HSE06 hybrid DFT run on CoAl₂SO₈ (Cmmm), ε_biax = +1.6% in the (001) plane, all other strains zero finished: max. atomic spin moment ms = 0.937 μB, avg. in-plane stress (+ = tension) = 7.423 GPa
HSE06 + SOC run on TiAl3-type NbGa₃ finished: undoped electrical conductivity over relaxation time at 300 K = 83 ×10¹⁸ per Ω m s, undoped electrical conductivity over relaxation time at 600 K = 86 ×10¹⁸ per Ω m s, undoped electrical conductivity over relaxation time at 900 K = 89 ×10¹⁸ per Ω m s
r2SCAN meta-GGA run on Zr₃Zn₂Al (P4/mmm) finished: bulk modulus K = 109 GPa
Boltzmann equation in r²SCAN run on trigonal Mg₃Bi₂ finished: mean phonon Γ/ω at 300 K (r2SCAN BTE) = 9.79 %
HSE06 hybrid DFT run on ZnGaON (Pmc21) finished: calculated smallest direct band-gap energy Eg,dir = 1.82 eV
r²SCAN+rVV10 with HSE06 band edges run on monoclinic B₄C (010)/cubic PbSe (100) heterojunction finished: valence band step from PbSe to B₄C = -1.34 eV
DFT-LDA run on ZrSe₂ (P6₃mc) finished: cell volume per atom = 24 Å3/atom
r²SCAN+U run on AgMoF₆ (P1̄) finished: elastic constant C44 = 9.6 GPa, elastic constant C55 = 9.1 GPa, elastic constant C66 = 5.2 GPa, elastic constant C14 = -4.9 GPa, elastic constant C15 = 5.7 GPa, elastic constant C16 = -1.0 GPa
PBEsol + SOC run on YAu₂ (I4/mmm) finished: transition temperature Tc calculated with μ* set to 0.10 = 0.00 K, transition temperature Tc calculated with μ* set to 0.16 = 0.00 K
r2SCAN meta-GGA run on Hg3ZnS2Se2 (Cmm2) (remark: doubtful) finished: E_form = -0.4 eV per atom
r²SCAN, against HSE06's band edges run on Ag₂Zn(CO₃)₂ (R3̄), substitutional In on the C site finished: acceptor transition level relative to the valence band maximum = 1.66 eV, depth ΔE of the deepest defect level from the closer of Ec and Ev = 1.47 eV
r²SCAN+rVV10 run on Ba5SnBi2 (Pnma) finished: n(Bi 6s) per atom summed over filled states = 1.9, normalized first moment of the occupied Bi 6s projected density of states about the VBM = -9.55 eV, n(Bi 6p) per atom summed over filled states = 4.9, normalized first moment of the occupied Bi 6p projected density of states about the VBM = -1.07 eV
r2SCAN meta-GGA run on Sc₂ZnAl₃ (P6₃/mmc) (remark: metallic, and in good metals electrons carry most of the heat) finished: electronic thermal conductivity LσT at 300 K (Wiedemann–Franz) = 23 W/m-K, ratio of bulk to shear moduli (K/G) = 1.35, longitudinal sound velocity = 7.03 km s⁻¹, transverse sound velocity = 4.29 km s⁻¹, average sound speed v_avg = 4.74 km s⁻¹, θ_Debye = 542 K, theoretical minimum κL = 1.3 W/m-K
HSE06 hybrid DFT run on Ba₃Cu₂AgO₆ (C2/m) finished: density of electronic states g(E) within roughly 0.4 eV on either side of the Fermi level = 0.140 states/eV per atom, mixing energy relative to BaCuO₂ and BaAgO₂ in the P4/mmm structure = -19.73 meV/atom
r²SCAN, for the best-conducting or the mean polarisation run on RhTe₂ (Pnnm) (remark: above a zero of ε1 at 1.21 eV that is too damped to count) finished: energy of the first plasmon for the polarisation of highest conductivity or averaged over polarisations = 18.42 eV
r2SCAN meta-GGA run on Ba2YO4 (I4/mmm) finished: volume-normalised absorption cross-section of a small spherical particle in water over 400–700 nm = 11 μm²/μm³, volume-normalised absorption cross-section of a small spherical particle in water over 700–1350 nm = 7.6 μm²/μm³